r2SCAN+rVV10 predicts that triclinic C24H23NO5S (P1) has an energy spacing of the two uppermost valence bands of 0.76 eV.

DFT-r2SCAN predicts that Hf5Ru6Sb (Immm) has an average QTAIM atomic volume of Hf of 12.7 Å^3, an average QTAIM atomic volume of Ru of 19.8 Å^3 and an average QTAIM atomic volume of Sb of 18.5 Å^3.

rVV10 predicts that monoclinic Sn2Pb2S2TeSe (Pm) (+2.4% uniaxial deformation along [100], cell otherwise fixed) has a lowest zone-center optical phonon frequency (negative if imaginary) of 21.64 1/cm.

r2SCANh gives monoclinic LiCaGaN2 (P21/c) a static dielectric constant of 14.0.

DFT-r2SCAN predicts that orthorhombic AlBS3 (Cmc21) has a TD-DFT optical penetration depth δp at λ = 30.4 nm of 265.4 nm, a TD-DFT optical penetration depth δp at λ = 58.4 nm of 16.1 nm, a 30.4 nm reflectivity calculated with time-dependent DFT of 0.25 % and a 58.4 nm reflectivity calculated with time-dependent DFT of 11.7 %.

DFT-HSE06 gives BiCrO4 (Cmcm) a calculated bandgap energy of 2.26 eV.

DFT-HSE06 gives tetragonal Ag5PdF8 (I-4) a calculated minimum direct energy gap of 1.20 eV.

GW (G0W0 from r2SCAN) predicts that monoclinic CaNb2O3(PO4)2 (C2/c) has a calculated minimum direct energy gap of 4.85 eV, a QP weight at the VBM of 0.75, a quasiparticle weight at the conduction band minimum of 0.78, a calculated Eg^SOC of 4.82 eV and a calculated minimum vertical band gap in the presence of SOC of 4.84 eV.

r2SCAN+rVV10 predicts that trigonal Cm2SiAt2 (P-3m1) has a size of the spin moment μS per curium atom with spin-orbit interaction included of 6.64 Bohr magnetons, an absolute local spin moment on Si including SOC of 0.17 Bohr magnetons and a total spin magnetic moment with spin-orbit coupling of 13.71 μB per formula unit.

r2SCAN+U gives perovskite KCoF3 (Pm-3m) (at 300 K) a lattice thermal conductivity of 3.4 W/m·K, a lattice thermal conductivity without isotope scattering of 3.4 W/m·K, a lattice thermal conductivity κL for 100 nm grains of 3.1 W/m·K, a thermal diffusivity of the lattice of 1.2 mm²/s, a volumetric heat capacity at constant volume of 2.76 MJ/(m³ K) and a heat-capacity-weighted anharmonic linewidth-to-frequency ratio in percent of 6.8.

r2SCAN+rVV10 predicts that tetragonal BaCuBiSb (P4/nmm) has a Re(ε) at 633 nm of 2.2 and an imaginary part of the dielectric function at 633 nm of 3.5.

HLE17 predicts that rock-salt barium sulfide (based on the r²SCAN-rVV10 crystal structure) has a calculated minimum direct energy gap of 3.33 eV. When BaS (Fm-3m) is measured, the smallest direct gap is 3.94 eV (NaCl type, single crystal, 2 K, direct gap at X point).

DFT-r2SCAN gives MgAl2 (I41/amd) a ħω_ph at 50% of cumulative ρ(77 K) of 19 meV.

OFR2 gives orthorhombic Al3Ga4N4P3 (Imm2) (remark: doubtful: it includes the strain energy of another functional's geometry) an enthalpy of formation of -0.55 eV atom⁻¹.

r2SCAN+rVV10 gives monoclinic Y6GeBi2Te3 (C2/m) an ε2 at 3 eV excluding the intraband (Drude) term of 9.4 and an ε2 at 5 eV excluding the intraband (Drude) term of 10.

DFT-r2SCAN predicts that tetragonal HfPdGa2 (P4/mmm) has a worst-axis ρ0λ of 12.2 ×10⁻¹⁶ Ω m².